[r2SCAN+U] Ba2NdMoO6 [P-1]: Néel temperature excluding 4f moments = 28 K, molecular-field ordering temperature without the contribution of the 4f moments = 51 K, Weiss temperature neglecting the 4f magnetic moments = -53 K, spin-wave bandwidth = 27 meV, speed of the fastest magnons = 18 km s⁻¹, slowest magnon speed = 2.4 km s⁻¹
[r2SCAN meta-GGA] NdCrS3 [Pnma]: Néel temperature excluding 4f moments = 88 K, molecular-field ordering temperature without the contribution of the 4f moments = 207 K, Weiss temperature neglecting the 4f magnetic moments = -12 K, spin-wave bandwidth = 51 meV, speed of the fastest magnons = 11 km s⁻¹, slowest magnon speed = 3.5 km s⁻¹